Simulation summary

Compound & Space group & Functional & Volume of the conventional unit cell [Å³] & Number of atoms in the cell \\
\hline
cubic intermetallic ScNbMnFe & #216 & MACE-MPA-0 (machine-learned potential) & 240.6 & 16 \\